With PBEsol+DMFT, we obtain for trigonal Hf3NbC2Si2 (space group P3m1) (under uniaxial strain of +1.5% in the [1-100] direction) a largest lasting moment of a d shell in the paramagnet of 0.137 μB, a largest instantaneous moment of a d shell of 1.698 μB and a mass enhancement of the quasiparticles of 1.034.
Calculations on monoclinic SnMnS3 (space group P2_1/m) with PBEsol+DMFT yield a largest lasting moment of a d shell in the paramagnet of 2.855 μB and a largest instantaneous moment of a d shell of 3.148 μB.
Calculations on trigonal Zr3VS3Se5 (space group P3m1) with PBEsol+DMFT yield a largest lasting moment of a d shell in the paramagnet of 0.802 μB, a largest instantaneous moment of a d shell of 1.953 μB and a mass enhancement of the quasiparticles of 1.712.
Calculations on tetragonal TiCo3Al2 (space group P4/mmm) with PBEsol+DMFT yield a largest lasting moment of a d shell in the paramagnet of 0.280 μB, a largest instantaneous moment of a d shell of 1.592 μB and a mass enhancement of the quasiparticles of 1.522.
With PBEsol+DMFT, we obtain for tetragonal FePt2Ni (space group P4/mmm) (applied [110]–[001] shear of +4.5%) a largest lasting moment of a d shell in the paramagnet of 2.818 μB and a largest instantaneous moment of a d shell of 2.981 μB.
With PBEsol+DMFT, we obtain for Hf2MoSiC4 (space group P3m1) (+2.25% uniaxial strain along [1-100]) a largest lasting moment of a d shell in the paramagnet of 0.207 μB, a largest instantaneous moment of a d shell of 1.735 μB and a mass enhancement of the quasiparticles of 1.151.
With PBEsol+DMFT, we obtain for cubic Mn2CoGe (space group F-43m) (under 4 GPa) a largest lasting moment of a d shell in the paramagnet of 2.931 μB and a largest instantaneous moment of a d shell of 3.222 μB.
Calculations on V3Te (space group Pm-3n) with PBEsol+DMFT yield a largest lasting moment of a d shell in the paramagnet of 0.172 μB, a largest instantaneous moment of a d shell of 1.904 μB and a mass enhancement of the quasiparticles of 1.285.
Calculations on rhombohedral ordered W0.5Mo0.5Te2 (space group R3m) with PBEsol+DMFT yield a largest lasting moment of a d shell in the paramagnet of 0.049 μB and a largest instantaneous moment of a d shell of 1.785 μB.
Calculations on tetragonal TaFePt14 (space group P4/mmm) with PBEsol+DMFT yield a largest lasting moment of a d shell in the paramagnet of 2.664 μB and a largest instantaneous moment of a d shell of 2.820 μB.
Calculations on a (100) slab of tetragonal Co2B (space group I4/mcm) (9.8 Å thick film) with PBEsol+DMFT yield a largest lasting moment of a d shell in the paramagnet of 1.031 μB, a largest instantaneous moment of a d shell of 1.636 μB and a mass enhancement of the quasiparticles of 2.236.
With PBEsol+DMFT, we obtain for a neutral vacant Zn site (Va_{Zn}) in cubic WRu2Zn (space group Fm-3m) (supercell size: 32 atoms) a largest lasting moment of a d shell in the paramagnet of 0.070 μB and a largest instantaneous moment of a d shell of 1.487 μB.